DFT results

TiV2Se6 (space group C2/m), sheet, 1 layer by rVV10 => cleavage energy 0.42 J/m^2
MoVS4 (space group C2/m), sheet, 2 layers by r2SCAN+D3(BJ) => cleavage energy 0.50 J/m^2
ScSb3Se4Te2 (space group Cm), 2D sheet, 2 ML by PET-OMat-S+D3(BJ) (machine-learned potential) => cleavage energy 0.47 J/m^2
CdPbI4 (space group C2/m), 2D sheet, 2 ML by PET-OMat-S+D3(BJ) (machine-learned potential) => cleavage energy 0.20 J/m^2
USbAsO6 (space group Cm), sheet, 1 layer by r2SCAN+D3(BJ)-ATM => cleavage energy 0.47 J/m^2
ZrHfSeTe3 (space group Cm), 2D sheet, 1L by r2SCAN+D3(BJ) => cleavage energy 0.35 J/m^2
boron monoselenide (BSe) (space group R-3m), 2D sheet, 1L by LDA => cleavage energy 0.13 J/m^2
Hf2TaSe4Te2 (space group C2/m), sheet, 1 layer by r2SCAN+D3(BJ) => cleavage energy 0.35 J/m^2
ReW2S4Se2 (space group Cm), 2D sheet, 2 ML by r2SCAN+D3(BJ) => cleavage energy 0.51 J/m^2
BiSbTe3 (space group R3m), 2D sheet, 3 ML by PET-OMat-S+D3(BJ) (machine-learned potential) => cleavage energy 0.40 J/m^2
YPSe4 (space group P-1), 2D sheet, 2 ML by r2SCAN+D3(BJ) => cleavage energy 0.29 J/m^2
CoFeTe4 (space group P2/m), 2D sheet, 1L by r2SCAN+rVV10 => cleavage energy 0.52 J/m^2